We ran r²SCAN on Na₃GaS₃ (P2₁/c) and found that its centroid of the Na-projected phonon DOS is 143 cm^-1, its centroid of the Ga-projected phonon DOS is 187 cm^-1 and its centroid of the S-projected phonon DOS is 209 cm^-1.
We ran HSE on MnThTe₃ (Cmcm) and found that its calculated E_g (direct) is 1.05 eV.
When Mg2GaO2(BO3) (Pbam) (at 600 K) is calculated with r²SCAN, the median group velocity v_g of the heat carriers in the most thermally resistive direction is 3.4 km/s and the κ-weighted median phonon lifetime for transport along the least conductive direction is 4.4 ps.
We ran r²SCAN on UMoO₆ (uranyl molybdate) (P2₁/c) and found that its conduction-band density-of-states effective mass is 19 m₀, its 300 K effective density of conduction-band states N_C is 2.1e+21 cm^-3, its energy offset of the second conduction band from the first is 0.00 eV, its hole effective mass is 8.0 m₀, its m*_DOS,h is 10 m₀ and its N_V (300 K) is 8e+20 cm^-3.
We ran SCAN+rVV10 on AlNbO₄ (aluminium niobate) (Cmmm) (uniaxial strain ε = -1.5% along [100]) and found that its V/N is 10.1 Å³/atom.
When interstitial H in Cd5SeS4 (R3m) is calculated with r2SCAN+rVV10 with HSE06 band edges, the (+/-) thermodynamic transition level above the valence band edge is 1.58 eV and the (+/-) thermodynamic transition level below the conduction band edge is 0.13 eV.
We ran r²SCAN on NaAs (P4/mmm) and found that its density is 4.12 g cm⁻³, its formation energy ΔE_cp relative to the most competing phases is 183 meV atom⁻¹, its crystal binding energy relative to isolated atoms is 2.31 eV per atom and its density of states at the Fermi level is 0.30 per eV per atom.
We ran r²SCAN on LaIr₂Si₂N (I4/mmm) and found that its Si–N nearest-neighbor distance is 1.72 Å, its Ir–Si nearest-neighbor distance is 2.36 Å and its La–N nearest-neighbor distance is 2.87 Å.